Computed values

Compound	Space group	Theory	Remark	Result
Ti3Au5	P4/mmm	BEEF-vdW	-	cell volume 141.2 Å³; number of formula units Z 1; volume per atom 17.64 Å³
TiMo2Si2C5	R3m	HSE06 hybrid DFT	-	conventional cell volume (hexagonal axes) 349.3 Å³; number of atoms in the cell 30; volume per atom 11.64 Å³
K2Na2Zn3F10	I4/mmm	r2SCAN meta-GGA	-	unit cell volume (34 atoms) 448.8 Å³; volume per atom 13.20 Å³
In3PAs2	P3m1	LAK	-	unit-cell volume 173.2 Å³; number of atoms in the cell 6
Mn3As2	P42/nmc	r2SCAN+rVV10	-	volume of the unit cell 203.2 Å³; number of formula units Z 2
ordered Ge0.4Si0.6Se	P-1	r2SCAN+rVV10	-	unit cell volume 1490 Å³; number of atoms in the cell 60
Tl3TaS4	I-43m	revPBE+D3	D3 may have made this false	cell volume 447.7 Å³; number of atoms in the cell 16
Ce2In	P63/mmc	SevenNet-l3i5 (machine-learned potential)	-	cell volume V (6 atoms) 176.3 Å³
AlPO4	P6222	r2SCAN meta-GGA	-	unit cell volume 256.1 Å³; number of formula units Z 3
RaPdBr6	R-3m	SOGGA	-	unit cell volume (hexagonal axes) 702.1 Å³; number of atoms in the cell 24
BiGeRuO6	P312	r2SCAN+rVV10	-	unit cell volume 110.0 Å³; number of formula units Z 1; volume per atom 12.22 Å³
K2NaAlAs2	Ibam	HSEsol	-	volume of the unit cell (Z = 4) 637.4 Å³
CaMgTa4O10	Amm2	DFT (PBEsol)	-	unit cell volume 474.7 Å³; number of atoms in the cell 32
ordered In0.4Al0.6As0.2P0.8	R3m	MACE-MPA-0 (machine-learned potential)	-	volume of the conventional unit cell (hexagonal axes) 701.8 Å³; number of atoms in the cell 30
ScPdSi	P-6m2	r2SCAN+rVV10	-	volume of the unit cell (6 atoms) 98.47 Å³
SbNO	P-4	r2SCAN meta-GGA	-	unit cell volume (Z = 4) 230.4 Å³
ScRhAu2	P4/mmm	DFT (PBEsol)	-	unit cell volume 64.64 Å³; number of formula units Z 1
K2SCl4I2	I4/mmm	vdW-DF3-opt2	-	unit-cell volume 528.9 Å³; number of atoms in the cell 18
SmAg3Se3	R-3	r2SCAN meta-GGA	-	unit cell volume (hexagonal axes, Z = 6) 1019 Å³; volume per atom 24.27 Å³
Ge3Si	R-3m	PET-MAD-S 1.6 (machine-learned potential)	-	unit-cell volume (hexagonal axes, 24 atoms) 531.6 Å³; volume per atom 22.15 Å³
MgZnP2Se6	P21	r2SCAN+rVV10	-	volume of the conventional unit cell 469.2 Å³; number of formula units Z 2
RuMoCN	Amm2	DFT (PBEsol)	-	conventional cell volume (16 atoms) 157.7 Å³; volume per atom 9.855 Å³
Cu4Li3	C2/m	PET-MAD-S 1.6 (machine-learned potential)	-	unit cell volume (Z = 2) 169.5 Å³; volume per atom 12.11 Å³
NaGd2CrS5	Cmcm	DFT (PBE)	-	volume of the conventional unit cell (Z = 4) 801.0 Å³